{"compound": "YFe", "space_group": "I41/amd", "method": "DFT (r2SCAN)", "unit cell volume [Å³]": 354.2, "number of atoms in the cell": 16}
{"compound": "Heusler ZrNi2Ga", "method": "r2SCAN+SOC", "cell volume V (Z = 4) [Å³]": 222.9}
{"compound": "GdLiS2", "space_group": "R-3m", "method": "DFT (r2SCAN)", "conventional cell volume (hexagonal axes) [Å³]": 249.6, "number of formula units Z": 3, "volume per atom [Å³]": 20.80}
{"compound": "MgPbSSe", "space_group": "P3m1", "method": "DFT (r2SCAN)", "conventional cell volume [Å³]": 121.9, "number of atoms in the cell": 4}
{"compound": "Fr3CsBr4F4", "space_group": "Amm2", "method": "DFT-PBEsol", "cell volume (Z = 2) [Å³]": 750.1}
{"compound": "MgTiPtIr", "space_group": "F-43m", "method": "PET-OMat-S (machine-learned potential)", "unit cell volume [Å³]": 246.5, "number of atoms in the cell": 16}
{"compound": "GeSi5", "space_group": "P3m1", "method": "DFT-PBEsol", "conventional cell volume (Z = 1) [Å³]": 123.3}
{"compound": "SrCaY4Ag4Au2", "space_group": "Imm2", "method": "hybrid DFT (HSE06)", "unit cell volume [Å³]": 600.3, "number of formula units Z": 2}
{"compound": "Hf2Zr2FeNiAs2", "space_group": "Pm", "method": "PET-OMat-S (machine-learned potential)", "unit cell volume [Å³]": 140.5, "number of formula units Z": 1, "volume per atom [Å³]": 17.56}
{"compound": "SrGe2Sb2", "space_group": "C2/m", "method": "vdW-DF-cx", "volume of the unit cell (10 atoms) [Å³]": 285.4}
{"compound": "Al2TaC3", "space_group": "P-3m1", "method": "DFT (r2SCAN)", "cell volume V [Å³]": 61.59, "number of formula units Z": 1}
{"compound": "D022 niobium trialuminide", "method": "DFT (r2SCAN)", "unit cell volume [Å³]": 126.1, "number of formula units Z": 2, "volume per atom [Å³]": 15.76}
{"compound": "ordered Ge0.5Sn0.5Hf2N4", "space_group": "Pm", "method": "PET-OMat-S+D3(BJ) (machine-learned potential)", "volume of the conventional unit cell [Å³]": 211.7, "number of atoms in the cell": 14}
{"compound": "AgAuTe2", "space_group": "C2/m", "method": "vdW-DF", "unit cell volume [Å³]": 247.6, "number of formula units Z": 2}
{"compound": "Sr2AuP", "space_group": "R3m", "method": "WC", "conventional cell volume (hexagonal axes) [Å³]": 359.7, "number of atoms in the cell": 12, "volume per atom [Å³]": 29.98}
{"compound": "TlGaSe2 (thallium gallium diselenide)", "space_group": "I4/mcm", "method": "DFT-PBE", "unit cell volume [Å³]": 442.1, "number of atoms in the cell": 16}
{"compound": "CaGe2Br6", "space_group": "R-3m", "method": "r2SCAN+rVV10", "unit cell volume (hexagonal axes) [Å³]": 812.8, "number of formula units Z": 3}
{"compound": "Cs2PdIClBr2", "space_group": "Pm", "method": "DFT-PBEsol", "cell volume V (Z = 1) [Å³]": 285.7}
{"compound": "Mo3WCr9", "space_group": "R3m", "method": "r2SCAN+rVV10", "unit cell volume (hexagonal axes, 39 atoms) [Å³]": 498.0}
{"compound": "MgTiCu4", "space_group": "Cmmm", "method": "DFT (r2SCAN)", "unit cell volume (Z = 2) [Å³]": 159.2}
{"compound": "ordered CsK1.5Na0.5H2F", "space_group": "C2", "method": "PET-OMAD-S (machine-learned potential)", "volume of the unit cell (24 atoms) [Å³]": 545.9, "volume per atom [Å³]": 22.75}
{"compound": "Ag5Cu", "space_group": "P-3m1", "method": "PET-MAD-S 1.6 (machine-learned potential)", "cell volume V (Z = 1) [Å³]": 98.98}
{"compound": "AuCrTe2", "space_group": "R-3m", "method": "DFT (r2SCAN)", "unit cell volume (hexagonal axes, Z = 3) [Å³]": 340.9, "volume per atom [Å³]": 28.41}
{"compound": "CsCl-type NiMn", "method": "DFT-PBE", "unit-cell volume [Å³]": 24.89, "number of formula units Z": 1}
{"compound": "Zr3Ti2Si3", "space_group": "P63/mcm", "method": "DFT (r2SCAN)", "unit cell volume [Å³]": 280.3, "number of atoms in the cell": 16}
{"compound": "Al4SSe5", "space_group": "C2/m", "method": "DFT (r2SCAN)", "conventional cell volume [Å³]": 412.8, "number of formula units Z": 2}
{"compound": "CaC2-type barium peroxide", "method": "DFT (r2SCAN)", "remark": "doubtful", "volume of the unit cell (6 atoms) [Å³]": 99.57, "volume per atom [Å³]": 16.59}
{"compound": "AgAl5", "space_group": "P-3m1", "method": "r2SCAN+SOC", "unit-cell volume (6 atoms) [Å³]": 96.87}
{"compound": "Zr2NiPdCu2Al2", "space_group": "P-4m2", "method": "DFT (r2SCAN)", "unit cell volume (8 atoms) [Å³]": 121.1, "volume per atom [Å³]": 15.14}
{"compound": "Mg2Ag5Ga2", "space_group": "C2/c", "method": "DFT (r2SCAN)", "unit cell volume (Z = 4) [Å³]": 643.0}
{"compound": "TaCoAl2", "space_group": "Fmmm", "method": "DFT-PBEsol", "volume of the conventional unit cell (Z = 4) [Å³]": 229.6}
{"compound": "La2Si2O", "space_group": "Pmmn", "method": "DFT (r2SCAN)", "unit cell volume (10 atoms) [Å³]": 227.9}